At the r2SCAN level, a Cu2InSe3(010) slab (space group Cc, no. 9) (remark: on the CuInSe2 side of (010), next to In and Se) shows an Ea(H2(g) dissociative adsorption, r2SCAN) of 0.908 eV, a transition-state energy ETS for dissociative adsorption of H2 (r²SCAN) of 0.91 eV and an E_ads(dissociated H2, adjacent fragments, r2SCAN) of 0.25 eV.